Simulation summary

KNO₂ in P2₁/c, no. 14, (010) facet, thickness t = 9.5 Å
functional: HSEsol
surface ionization energy: 6.24 eV

Cmcm Hf3AlN(010) on P3121 Se(10-10)
functional: r2SCAN+rVV10
shortest distance across: 2.58 Å
interface dipole: -0.50 eV

LaRh₂Sn₄ in Pnma, no. 62
functional: r2SCAN
remark: metallic, and in good metals electrons carry most of the heat
bulk over shear modulus: 2.12
longitudinal sound speed: 4.27 km/s
transverse sound speed: 2.30 km/s
mean sound speed: 2.57 km/s
Debye temperature: 274 K
minimum lattice thermal conductivity: 0.63 W/(m K)

Ba₂BiInO₆ in Fm3̄m, no. 225
functional: r2SCAN
elastic constant (C11): 247 GPa
elastic constant (C12): 73.6 GPa
elastic constant (C44): 75.8 GPa